Calculated properties

spherocobaltite (cobaltous carbonate), (10-10) facet, terminated by O over CoCO, from the bulk band edges | r2SCAN+U | valence band maximum below the vacuum level 6.84 eV